Li2HgSiSe4 [I-42m, #121]
functional: r²SCANh
unit cell volume: 382.2 Å³
number of formula units Z: 2
volume per atom: 23.89 Å³

SbI2 [I4/mmm, #139]
functional: PBE+D3
unit cell volume (Z = 2): 203.6 Å³

BaSrNi2Zn2Ge4 [C222, #21]
functional: r2SCAN
unit cell volume: 388.9 Å³
number of atoms in the cell: 20

La2InBr [R-3m, #166]
functional: r²SCAN+rVV10
unit cell volume (hexagonal axes, 12 atoms): 387.7 Å³

Sr4Au3Sb [I4/mmm, #139]
functional: r²SCAN+SOC
unit cell volume (16 atoms): 463.6 Å³

titanium(III) nitride [P6_3/mmc, #194]
functional: PBEsol
unit cell volume (4 atoms): 37.14 Å³

tetragonal tin(II) oxide
functional: rev-vdW-DF2
unit cell volume (Z = 2): 71.66 Å³

ZrOHBr [R3m, #160]
functional: r²SCAN+D3(BJ)
unit cell volume (hexagonal axes): 175.4 Å³
number of formula units Z: 3

orthorhombic perovskite NdRhO3
functional: HSE06
unit cell volume: 240.6 Å³
number of formula units Z: 4

Ag2MnZrSe4 [Fmm2, #42]
functional: r2SCAN
unit cell volume: 864.9 Å³
number of formula units Z: 4

Mo2Mn4Ga3C3 [C2/c, #15]
functional: r2SCAN
unit cell volume: 590.9 Å³
number of atoms in the cell: 48

Cu3Au-type NbIr3
functional: CHGNet 0.3.0 (machine-learned potential)
unit cell volume (Z = 1): 60.91 Å³
volume per atom: 15.23 Å³

K2Na3(CN2)2(N3) [P1]
functional: r2SCAN
unit cell volume: 211.1 Å³
number of formula units Z: 1

chalcopyrite zinc silicon diarsenide
functional: PBEsol
unit cell volume (16 atoms): 342.3 Å³

Cu2SnP2 [I-42d]
functional: r2SCAN
unit cell volume (20 atoms): 364.8 Å³

metaboric acid [P2_12_12_1, #19]
functional: r2SCAN
unit cell volume (16 atoms): 112.6 Å³

BaCaFe2N2 [P-4m2, #115]
functional: r2SCAN
unit cell volume: 106.9 Å³
number of atoms in the cell: 6

Sr2SeS2 [C2/m, #12]
functional: r2SCAN
unit cell volume: 273.2 Å³
number of formula units Z: 2

PbSnO2 [R3m, #160]
functional: LDA
unit cell volume (hexagonal axes): 209.8 Å³
number of formula units Z: 3
volume per atom: 17.48 Å³

β-FeB [Pnma]
functional: r2SCAN
unit cell volume (8 atoms): 65.04 Å³

InGa2As3 [Imm2]
functional: PBE
unit cell volume (12 atoms): 307.4 Å³

TiNbPd4 [C2/m, #12]
functional: MACE-MPA-0 (machine-learned potential)
unit cell volume (Z = 2): 189.1 Å³
volume per atom: 15.76 Å³

ZrRuFeSi [F-43m]
functional: r2SCAN
unit cell volume: 221.7 Å³
number of atoms in the cell: 16

ZnCdSn2P2As2 [C2, #5]
functional: PBEsol
unit cell volume: 399.6 Å³
number of atoms in the cell: 16

CeCo2Si2 [I4/mmm, #139]
functional: SevenNet-0 (machine-learned potential)
unit cell volume: 152.1 Å³
number of formula units Z: 2

Be2SiGeAs4 [I-4, #82]
functional: PET-OMat-S (machine-learned potential)
unit cell volume: 317.3 Å³
number of formula units Z: 2

In4Ga4Sb3As5 [P3m1, #156]
functional: PBE
unit cell volume: 465.4 Å³
number of formula units Z: 1

CaAlF6 [Fm-3m, #225]
functional: r2SCAN
unit cell volume (32 atoms): 525.9 Å³

BaPdSi [P2_13, #198]
functional: PET-OMat-S (machine-learned potential)
unit cell volume: 310.5 Å³
number of atoms in the cell: 12

Sc4PtZn [C2/m, #12]
functional: PBEsol
unit cell volume (12 atoms): 241.0 Å³

YCo2In [Pmma, #51]
functional: r2SCAN
remark: doubtful
unit cell volume: 145.2 Å³
number of atoms in the cell: 8

β-BaCu2S2
functional: r²SCAN+rVV10
unit cell volume (Z = 2): 188.0 Å³